Computed values

(101)-oriented InAgBa4 surface (space group No. 123), 15.9 Å film; r²SCAN; average nearest-neighbor distance ⟨dNN⟩: 3.327 Å; distance between the top and bottom atomic planes of the slab: 14.80 Å; shortest interatomic distance: 3.101 Å
TbTlSe2 (space group No. 166), electrons; HSE; highest power factor normalised by the relaxation time at room temperature: 28 ×10¹⁰ W/(m K² s); highest power factor normalised by the relaxation time at 600 K: 68 ×10¹⁰ W/(m K² s); highest power factor normalised by the relaxation time at 900 K: 110 ×10¹⁰ W/(m K² s)